Computed values

Calculations on Mn1 N5 Zr3 (space group P2$_1$/c, #14) with r2SCAN yield an average volume per atom of 12.9 Å^3/atom.
With r2SCAN, we obtain for In2 Rh1 Sc1 (space group I4/mmm, #139) a Re ε$_r$ at 633 nm wavelength of -8.9 and an imaginary dielectric function ε$_2$(633 nm) of 26.
With r2SCAN, we obtain for Fe1 Ni9 Y2 (space group Cmmm, #65) an average volume per atom of 13.4 Å^3/atom.
Calculations on Ag5 F2 O4 V1 (space group Amm2, #38) with r2SCAN yield a frequency ω of the strongest infrared-active mode of 777 cm⁻¹, an absolute infrared intensity of the most intense band of 1763 km/mol, a total infrared absorption intensity of 6343 km/mol and an ω$_{LO}$,max of 840 cm⁻¹.